Calculated properties

Compound; Symmetry; Functional; Result
Cl6 Na1 Ti2; C2/m; r2SCAN+U shifted to the HSE06 gap; "b-axis refractive index at 589 nm 1.16; refractive index n for 589 nm light polarised at 15° to the c axis 1.84; n(589 nm) at 15° from the a axis 1.87"
Ga2 O9 Y4; P2₁/c; r2SCAN shifted to the HSE06 gap; "n(589 nm) at 24° from the a axis 1.86; refractive index n for 589 nm light polarised at 42° to the c axis 1.87; b-axis refractive index at 589 nm 1.89"
CuCoF4; Cmmm; r2SCAN+U shifted to the HSE06 gap; "refractive index at 589 nm for light polarized along a 1.56; b-axis refractive index at 589 nm 1.60; n (E ∥ c, λ = 589 nm) 1.57"
CrSbS3; Pnma; r2SCAN+rVV10 shifted to the HSE06 gap; "refractive index at 589 nm for light polarized along a 3.66; b-axis refractive index at 589 nm 3.77; n (E ∥ c, λ = 589 nm) 3.93"
As1 Cd1 P1 Sn1; Cc; r2SCAN+rVV10 shifted to the HSE06 gap; "n(589 nm) at 25° from the a axis 4.03; b-axis refractive index at 589 nm 4.07; refractive index n for 589 nm light polarised at 10° to the c axis 4.21"
CuRe2O8·4H2O; P-1; r2SCAN+rVV10 shifted to the HSE06 gap; "n(589 nm) at 29° from the a axis 1.72; real part of the refractive index at 589 nm with the electric field 56° off the b axis 1.75; refractive index n for 589 nm light polarised at 14° to the c axis 1.76"
Ce1 Se2 Tl1; R-3m; r2SCAN+rVV10 shifted to the HSE06 gap; "refractive index perpendicular to the c axis at 589 nm 2.73; n (E ∥ c, λ = 589 nm) 2.70"
Co1 Cr1 Mg30 O32; P4/mmm; r2SCAN+U shifted to the HSE06 gap; "refractive index perpendicular to the c axis at 589 nm 1.77; n (E ∥ c, λ = 589 nm) 1.75"
LuOAt; P4/nmm; r2SCAN shifted to the HSE06 gap + SOC; "refractive index perpendicular to the c axis at 589 nm 2.57; n (E ∥ c, λ = 589 nm) 2.30"
Bi1 Hf1 Nb1 O6; P4₂nm; r2SCAN shifted to the HSE06 gap; "refractive index perpendicular to the c axis at 589 nm 2.36; n (E ∥ c, λ = 589 nm) 2.49"
C4H3FN2O2; P21/c; r2SCAN+rVV10 shifted to the HSE06 gap; "refractive index n for 589 nm light polarised at 20° to the c axis 1.47; b-axis refractive index at 589 nm 1.82; n(589 nm) at 37° from the a axis 2.06"
Cl5 O2 U2; Cmmm; r2SCAN+U shifted to the HSE06 gap; "refractive index at 589 nm for light polarized along a 0.00; b-axis refractive index at 589 nm 1.54; n (E ∥ c, λ = 589 nm) 1.92"
Bi1 F6 In1; R-3; r2SCAN shifted to the HSE06 gap + SOC; "refractive index perpendicular to the c axis at 589 nm 1.62; n (E ∥ c, λ = 589 nm) 1.63"
Br8 K3 Mn2 Tl1; P-3m1; r2SCAN+U+rVV10 shifted to the HSE06 gap; "refractive index perpendicular to the c axis at 589 nm 1.78; n (E ∥ c, λ = 589 nm) 1.84"
Al2 Ba1 Se4; P4/nbm; r2SCAN+rVV10 shifted to the HSE06 gap; "refractive index perpendicular to the c axis at 589 nm 2.28; n (E ∥ c, λ = 589 nm) 2.36"
Cu1 O8 P2 Ti1; P2₁/m; r2SCAN shifted to the HSE06 gap; "refractive index at 589 nm for light polarized along a 1.81; refractive index n for 589 nm light polarised at 18° to the c axis 1.87; real part of the refractive index at 589 nm with the electric field 18° off the b axis 1.88"
Ir1 Rb1 Te2; R-3m; r2SCAN shifted to the HSE06 gap + SOC; "refractive index perpendicular to the c axis at 589 nm 4.52; n (E ∥ c, λ = 589 nm) 2.87"
Al1 Bi2 Li1 Rb2; Ibam; r2SCAN shifted to the HSE06 gap + SOC; "refractive index at 589 nm for light polarized along a 3.36; b-axis refractive index at 589 nm 3.41; n (E ∥ c, λ = 589 nm) 3.78"
Rb1 Sb3 Se5; Pnma; r2SCAN+rVV10 shifted to the HSE06 gap; "refractive index at 589 nm for light polarized along a 4.42; b-axis refractive index at 589 nm 5.35; n (E ∥ c, λ = 589 nm) 4.30"
B2 O6 Sr1 U1; R-3; r2SCAN+U shifted to the HSE06 gap; "refractive index perpendicular to the c axis at 589 nm 1.80; n (E ∥ c, λ = 589 nm) 1.73"
Y3CBr5; P-1; r2SCAN+rVV10 shifted to the HSE06 gap; "real part of the refractive index at 589 nm with the electric field 5° off the b axis 2.01; n(589 nm) at 30° from the a axis 2.53; refractive index n for 589 nm light polarised at 21° to the c axis 3.68"
Br1 I2 Li2 Tl1; P-4m2; r2SCAN+rVV10 shifted to the HSE06 gap; "refractive index perpendicular to the c axis at 589 nm 2.13; n (E ∥ c, λ = 589 nm) 2.12"
Cl6 Ga1 Tl2 Y1; R-3; r2SCAN+rVV10 shifted to the HSE06 gap; "refractive index perpendicular to the c axis at 589 nm 2.02; n (E ∥ c, λ = 589 nm) 1.98"
Cd1 Mg2 S2 Se1; Cmc2₁; r2SCAN+rVV10 shifted to the HSE06 gap; "refractive index at 589 nm for light polarized along a 2.20; b-axis refractive index at 589 nm 2.21; n (E ∥ c, λ = 589 nm) 2.22"